K2NaTlI4 in P2/m, #10 by r²SCAN -> unit cell volume 335.6 Å³, number of atoms in the cell 8
Ta3WMn2 in P4/mmm by GGA-PBEsol -> unit cell volume (6 atoms) 89.05 Å³
Y3CuO5 in Pbam, #55 by r²SCAN -> unit cell volume 521.6 Å³, number of atoms in the cell 36, volume per atom 14.49 Å³
ZnCdS4 in P21/c by r²SCAN -> cell volume V (12 atoms) 232.2 Å³
LaSiNbO6 in P-31c, #163 by HSE06 -> volume of the conventional unit cell 225.3 Å³, number of atoms in the cell 18
As3PSe6 in Pm by rVV10 -> unit-cell volume 244.9 Å³, number of atoms in the cell 10
stishovite (SiO2) in P42/mnm by GGA-PBEsol -> unit cell volume 47.73 Å³, number of formula units Z 2, volume per atom 7.955 Å³
Rb2LiAuH6 in I4/mmm, #139 by r²SCAN -> volume of the unit cell 319.9 Å³, number of formula units Z 2
ullmannite-type BiIrSe by r²SCAN+D4 -> volume of the unit cell 252.7 Å³, number of formula units Z 4
FeCo3Ni in Pmm2, #25 by MACE-MPA-0 (machine-learned potential) (remark: not the ground state) -> cell volume V 111.7 Å³, number of formula units Z 2
Y2TaO5 in Immm by r²SCAN -> unit-cell volume (Z = 2) 216.3 Å³, volume per atom 13.52 Å³
Hg2SSe in R3m, #160 by LDA -> cell volume (hexagonal axes) 317.1 Å³, number of formula units Z 3, volume per atom 26.42 Å³
ZnInAsS in R3m, #160 by r²SCAN -> volume of the unit cell (hexagonal axes, 12 atoms) 291.6 Å³
Ta3AlB8 in P6/mmm, #191 by MS-B86bl -> unit cell volume (Z = 1) 108.9 Å³, volume per atom 9.077 Å³
RuO3 in P21, #4 by HSE06+D3 -> cell volume 112.2 Å³, number of atoms in the cell 8
ZnCoB in P4/nmm, #129 by GGA-PBEsol -> volume of the unit cell (6 atoms) 60.28 Å³